Calculated properties

Within DFT (r2SCAN), CsPd4S2 (Cmmm) is found to have a shear modulus of 22 GPa and a Young's modulus of 58 GPa.

Al₇Zn₂Ca₃ (R-3m) was studied in DFT (r2SCAN), where its wavelength (dip in reflectance) equals 410 nm and its reflectance (dip in reflectance) equals 61 %.

Within DFT (r2SCAN), Al₂GaAs₂Sb (I-4m2) (at 3 GPa) is found to have a mean lattice thermal conductivity at 300 K of 37.54 W/(m K), a lattice thermal conductivity across the c axis at 300 K of 40.77 W/(m K) and a mean lattice thermal conductivity at 300 K with a single isotope of each element of 38.18 W/(m K).

Within DFT (r2SCAN), Au₅Si₂Bi₂ (P-1) is found to have an elastic constant (C24) of -3.8 GPa, an elastic constant (C25) of 1.4 GPa, an elastic constant (C26) of 1.0 GPa, an elastic constant (C34) of 16.8 GPa, an elastic constant (C35) of 1.6 GPa and an elastic constant (C36) of 2.1 GPa.

K₂Be(SO₄)₂·2H₂O (P2₁/c) was studied in DFT (r2SCAN), where its bulk over shear modulus equals 2.14, its longitudinal sound speed equals 4.65 km/s, its transverse sound speed equals 2.50 km/s, its mean sound speed equals 2.79 km/s, its Debye temperature equals 360 K and its minimum lattice thermal conductivity equals 1.0 W/(m K).

Within r²SCAN+U, RuMnCuO₆ (C2/c) is found to have a states at the Fermi level per eV per atom of its element (Cu 3d) of 0.043, a states at the Fermi level per eV per atom of its element (Mn 3d) of 0.037, a states at the Fermi level per eV per atom of its element (Ru 4d) of 0.43 and a states at the Fermi level per eV per atom of its element (O 2p) of 0.11.

Within r²SCAN+rVV10, Sc₂Pr₂CaO₇ (Cmc2₁) is found to have a density of 5.30 g/cm³.

orthorhombic magnesium germanium nitride was studied in DFT (r2SCAN), where its electronic permittivity equals 4.66, its lowest optical vibration at Γ equals 167 cm⁻¹ and its highest vibration at Γ, with the longitudinal shift equals 826 cm⁻¹.

1T-platinum disulfide (at 300 K) was studied in r²SCAN+rVV10, where its median free path (heat carriers) equals 200 nm, its median speed (heat carriers) equals 3.1 km/s and its median lifetime (heat carriers) equals 46 ps.

La₄Si₄O₁₃ (P2₁) was studied in DFT (r2SCAN), where its density equals 4.74 g/cm³, its energy above competing phases equals 27 meV/atom and its cohesive energy equals 6.80 eV/atom.

Within DFT (r2SCAN), Ga₅CuMo₂ (P-4m2) is found to have an interband ε2 (3 eV) of 23 and an interband ε2 (5 eV) of 20.

Within DFT (r2SCAN), AgH₂F₃ (C2/c) is found to have an electron mass (at 4° from the normal to the bc plane) of 0.51 m_e, an electron mass (along b) of 0.53 m_e and an electron mass (at 4° from c) of 0.65 m_e.

Within DFT (r2SCAN), ScFe2Si2 (I4/mmm) is found to have a permittivity at 633 nm (ε1) of 0.74 and a permittivity at 633 nm (ε2) of 17.

Pb2P2Se6 (P21/c) was studied in r²SCAN+rVV10, where its bulk modulus equals 36 GPa.

Within r²SCAN+U, W₂TiO₆ (P2₁/c) is found to have a formation energy of -2.4 eV per atom.

Within DFT (r2SCAN), Ir₂NiMg₈ (C2/m) is found to have a permittivity at 633 nm (ε1) of -9.1 and a permittivity at 633 nm (ε2) of 16.

TaWMo6 (P4/mmm) was studied in DFT (r2SCAN), where its interband ε2 (0.5 eV) equals 63, its interband ε2 (0.75 eV) equals 31, its interband ε2 (1 eV) equals 30, its interband ε2 (1.25 eV) equals 31, its interband ε2 (1.5 eV) equals 34 and its interband ε2 (2 eV) equals 27.

CdI2-type magnesium iodide was studied in r²SCAN+rVV10, where its highest phonon frequency equals 291 cm-1, its highest longitudinal phonon frequency at gamma equals 291 cm-1, its mean phonon frequency equals 118 cm-1, its Debye temperature of the mean phonon frequency equals 226 K, its widest phonon gap equals 57 cm-1 and its zero point energy equals 22.0 meV/atom.

C₄H₁₂AlF₅N₁₀ (Fdd2) was studied in r²SCAN+rVV10 shifted to the HSE06 gap, where its onset of direct absorption at 1 per μm equals 5.86 eV, its computed onset above band gap equals 0.13 eV, its onset of direct absorption at 10 per μm equals 5.86 eV, its direct absorption at 589 nm equals 0.00 per μm and its efficiency of an ideal solar cell 0.5 μm thick by direct absorption equals 0.0 %.

FrInO2 (I-42d) was studied in DFT (r2SCAN), where its mean electron effective mass equals 0.28 electron masses.

Within hybrid DFT (HSE06), Rh₄Co₃CaO₁₂ (Im-3) is found to have a sizes of the largest moments within atomic spheres (Co) of 1.78 μB, a sizes of the largest moments within atomic spheres (Rh) of 0.14 μB and a sizes of the largest moments within atomic spheres (O) of 0.10 μB.

Within DFT (r2SCAN), VPdSrO₅ (P-1) (remark: without LO-TO splitting) is found to have a highest zone-center phonon frequency of 904 cm⁻¹.

Al₂SeSCl₂ (Pm) was studied in HSE06+D3, where its lattice constant a equals 6.409 Å, its lattice constant b equals 3.702 Å, its lattice constant c equals 6.407 Å, its density equals 2.577 g/cm³, its mean distance to the nearest neighbour equals 2.171 Å and its β of the conventional cell equals 90.00 °.

AlHfTi₆ (P-6m2) was studied in r²SCAN+SOC, where its volume equals 18 Å³ per atom.

Within PET-OMat-S (machine-learned potential), Ti₂HfBa₃O₉ (Amm2) (-2.25% biaxial strain in the (010) plane, other dimensions held) is found to have an energy relative to the unstrained cell of 15.01 meV/atom and a mean in-plane stress, positive in tension of -8.117 GPa.

SnHgAg₂Te₃S (Cm) (at 300 K) was studied in r²SCAN+rVV10, where its lattice thermal conductivity within one 100 nm grain (a) equals 0.30 W/(m K), its lattice thermal conductivity within one 100 nm grain (b) equals 0.33 W/(m K) and its lattice thermal conductivity within one 100 nm grain (c) equals 0.32 W/(m K).

ScNb3Sn2C2 (P3m1) was studied in DFT (r2SCAN), where its formation energy equals -0.6 eV per atom.

Within r²SCAN shifted to the HSE06 gap, V₂NbSe₄ (C2/m) is found to have a computed onset above band gap of 0.06 eV, an onset of direct absorption at 10 per μm of 0.98 eV, a direct absorption at 589 nm of 44 per μm and an efficiency of an ideal solar cell 0.5 μm thick by direct absorption of 23.5 %.

Mg3Sr (Fm-3m) was studied in DFT (r2SCAN), where its formation energy equals 0.0 eV per atom.

Electrons in IrAsS (Pca2₁) was studied in HSE06+SOC, where its highest power factor over relaxation time (300 K) equals 3.1 ×10¹⁰ W/(m K² s), its highest power factor over relaxation time (600 K) equals 7.9 ×10¹⁰ W/(m K² s) and its highest power factor over relaxation time (900 K) equals 20 ×10¹⁰ W/(m K² s).

Mn₅Ge₃Br₁₆ (Cm) was studied in r²SCAN+U+rVV10, where its formation energy equals -1.0 eV per atom.

RhIr3 (I4/mmm) was studied in DFT (r2SCAN), where its states at the Fermi level equals 0.92 per eV per atom.